Computed values

A neutral Cu-on-Al antisite in Rh2CuAl (space group P4/mmm) (32-atom cell, from the pure elements) was studied in DFT-PBEsol, where its energy of formation equals 2.67 eV.

Within DFT-r2SCAN, a neutral Ag antisite on the Pt site in MgPtPdAg (space group Pmmm, No. 47) (32-atom supercell, referenced to the pure elements) is found to have an energy of formation of 0.41 eV.

Within DFT-r2SCAN, a neutral Ac vacancy in SrAcAl3O7 (space group Cmm2) (Ac-rich) is found to have an energy of formation of 14.98 eV.

A neutral N vacancy (site 4 of 7) in Ga6Al2N7P (space group P3m1, No. 156) (48-atom supercell, referenced to the pure elements) was studied in PET-OMat-S (machine-learned potential), where its energy of formation equals 3.10 eV.

A neutral La vacancy (next to 1 Ag and 1 O) in La4Ag2O (space group I4/mmm, No. 139) (35-atom supercell, referenced to the pure elements) was studied in DFT-r2SCAN, where its energy of formation equals 1.86 eV.

A neutral Ga antisite on the Sc site in MgScCu2Ga2 (space group P-3m1, No. 164) (36-atom supercell, referenced to the pure elements) was studied in N12 (remark: doubtful: it includes the strain energy of another functional's geometry), where its energy of formation equals 1.77 eV.

Within r2SCAN+rVV10, a neutral O vacancy (2-fold site) in ordered Ba0.5Ca0.5TaO3 (space group P4/mmm, No. 123) (30-atom supercell, referenced to the pure elements) (remark: doubtful: a label or description may not fit the structure that was computed) is found to have an energy of formation of 5.44 eV.

Within DFT-PBEsol, a neutral Cl interstitial in Fr2MoOCl5 (space group I4mm) (36-atom cell, from the pure elements) is found to have an energy of formation of 0.90 eV.